[r²SCAN+rVV10 with HSE06 band edges] triclinic K2GeSe3 (P-1), Br_{Se} defect, 2i site at (0.37, 0.81, 0.92), under the growth conditions most favorable for the defect: ΔHf (EF = E_VBM + Eg/2) = 1.07 eV
[r²SCAN+rVV10 with HSE06 band edges] trigonal RhSF (P3m1), O_{F} defect, optimal growth conditions for forming the defect: ΔHf (EF = E_VBM + Eg/2) = 1.08 eV
[r²SCAN with HSE06 band edges] BeAl2SiN4 (I-42m), Be on Al's site, in the growth that favours it most (remark: further charges may be stable): ΔHf (EF = E_VBM + Eg/2) = 1.16 eV
[r²SCAN with HSE06 band edges] chalcopyrite CdSiAs2 (I-42d), Eu on Cd's site, in the growth that favours it most: ΔHf (EF = E_VBM + Eg/2) = 1.44 eV
[r²SCAN with HSE06 band edges] GaAl2As3 (Cc), Ga on Al's site, site 4a at 0.5 0.08 0.5, in the growth that favours it most: ΔHf (EF = E_VBM + Eg/2) = -0.02 eV
[r²SCAN+rVV10 with HSE06 band edges] orthorhombic La2CuGaSe5 (Cmc21), La_{Ga} defect, optimal growth conditions for forming the defect: ΔHf (EF = E_VBM + Eg/2) = 1.21 eV
[r²SCAN with HSE06 band edges] Cu6TaNbSe8 (F-43m), interstitial H, in the growth that favours it most: ΔHf (EF = E_VBM + Eg/2) = 2.07 eV
[r²SCAN with HSE06 band edges] calcite-type ScBO3, Ge_{B} defect, optimal growth conditions for forming the defect (remark: further charges may be stable): ΔHf (EF = E_VBM + Eg/2) = 1.27 eV
[r²SCAN with HSE06 band edges] trigonal SrZn2As2 (P-3m1), Tb_{Sr} defect, optimal growth conditions for forming the defect: ΔHf (EF = E_VBM + Eg/2) = 0.51 eV
[r²SCAN with HSE06 band edges] orthorhombic ScTaO4 (Pnc2), Sc_{Ta} defect, optimal growth conditions for forming the defect: ΔHf (EF = E_VBM + Eg/2) = 0.54 eV
[r²SCAN with HSE06 band edges] cristobalite-like BPO4, Cl_{O} defect, optimal growth conditions for forming the defect: ΔHf (EF = E_VBM + Eg/2) = 2.67 eV
[r²SCAN with HSE06 band edges] monoclinic AgSbS2 (C2/c), S_{i} defect, optimal growth conditions for forming the defect: ΔHf (EF = E_VBM + Eg/2) = 0.90 eV
[r²SCAN with HSE06 band edges] rhombohedral ThNF (R-3m), S_{F} defect, optimal growth conditions for forming the defect: ΔHf (EF = E_VBM + Eg/2) = 1.57 eV
[r²SCAN with HSE06 band edges] kesterite Cu2BeSnSe4, Vac_{Be} defect, optimal growth conditions for forming the defect (remark: further charges may be stable): ΔHf (EF = E_VBM + Eg/2) = 0.94 eV
[r²SCAN with HSE06 band edges] YAP (YAlO3), O_{i} defect, optimal growth conditions for forming the defect (remark: further charges may be stable): ΔHf (EF = E_VBM + Eg/2) = 3.86 eV
[r²SCAN+rVV10 with HSE06 band edges] monoclinic Cd3Te2Se (Cc), Te_{Cd} defect, Wyckoff 4a (0.0, 0.24, 0.52), at the chemical potential limit that most favors the defect: ΔHf (EF = E_VBM + Eg/2) = 1.67 eV
[r²SCAN+rVV10 with HSE06 band edges] bismuthinite (Bi2S3), S_{i} defect, optimal growth conditions for forming the defect: ΔHf (EF = E_VBM + Eg/2) = 0.99 eV
[r²SCAN with HSE06 band edges] cubic YAlF6 (Fm-3m), Al_{Y} defect, optimal growth conditions for forming the defect (remark: further charges may be stable): ΔHf (EF = E_VBM + Eg/2) = 1.28 eV
[r²SCAN with HSE06 band edges] K2LiAlH6 (R-3m), Al on Li's site, in equilibrium with the phases into which the crystal would decompose (remark: further charges may be stable): ΔHf (EF = E_VBM + Eg/2) = 0.92 eV
[r²SCAN with HSE06 band edges] Li8PbO6 (R-3), Li vacancy, site 18f at 0.02 0.37 0.88, in the growth that favours it most (remark: further charges may be stable): ΔHf (EF = E_VBM + Eg/2) = 0.66 eV
[r²SCAN with HSE06 band edges] trigonal BaPdTeO6 (P312), Vac_{O} defect, equilibrated with the crystal's decomposition phases: ΔHf (EF = E_VBM + Eg/2) = 1.89 eV
[r²SCAN with HSE06 band edges] alpha-YSF (P4/nmm), S vacancy, in the growth that favours it most (remark: further charges may be stable): ΔHf (EF = E_VBM + Eg/2) = -0.75 eV
[r²SCAN+rVV10 with HSE06 band edges] monoclinic Sr2Ge2Se5 (P21/c), P_{Se} defect, 4e (0.1, 0.09, 0.94), under optimal growth conditions for forming this defect: ΔHf (EF = E_VBM + Eg/2) = 0.87 eV
[r²SCAN with HSE06 band edges] spinel ZnGa2O4, Al_{Zn} defect, optimal growth conditions for forming the defect (remark: further charges may be stable): ΔHf (EF = E_VBM + Eg/2) = -1.23 eV
[r²SCAN+rVV10 with HSE06 band edges] monoclinic Ag3SbSe2S2 (C2), W_{Sb} defect, optimal growth conditions for forming the defect (remark: further charges may be stable): ΔHf (EF = E_VBM + Eg/2) = 1.11 eV
[r²SCAN with HSE06 band edges] rhombohedral CaBi2HfO6 (R3), Vac_{O} defect, 9b (0.03 0.75 0.61), allowed μi giving the lowest defect E_form (remark: further charges may be stable): ΔHf (EF = E_VBM + Eg/2) = 1.35 eV
[r²SCAN+rVV10 with HSE06 band edges] orthorhombic BaCuScTe2Se (Cmcm), N_{Te} defect, optimal growth conditions for forming the defect: ΔHf (EF = E_VBM + Eg/2) = 2.23 eV
[r²SCAN+rVV10 with HSE06 band edges] orpiment (As2S3), Se_{As} defect, 4e (0.1, 0.31, 0.23), under optimal growth conditions for forming this defect: ΔHf (EF = E_VBM + Eg/2) = 1.10 eV
[r²SCAN+rVV10 with HSE06 band edges] monoclinic In2Te2Se (Cc), N_{Se} defect, optimal growth conditions for forming the defect: ΔHf (EF = E_VBM + Eg/2) = 3.82 eV
[r²SCAN with HSE06 band edges] orthorhombic AgI3O8 (Pnc2), Cd_{Ag} defect, Wyckoff position 2b (0.5, 0, 0.03), chemical potentials fixed by the host's decomposition products (remark: further charges may be stable): ΔHf (EF = E_VBM + Eg/2) = 1.14 eV
[r²SCAN with HSE06 band edges] monoclinic CuSi2P3 (Cc), Si_{i} defect, optimal growth conditions for forming the defect (remark: further charges may be stable): ΔHf (EF = E_VBM + Eg/2) = 3.61 eV
[r²SCAN+rVV10 with HSE06 band edges] cubic Tl3VSe4 (I-43m), Br_{Se} defect, optimal growth conditions for forming the defect: ΔHf (EF = E_VBM + Eg/2) = 0.64 eV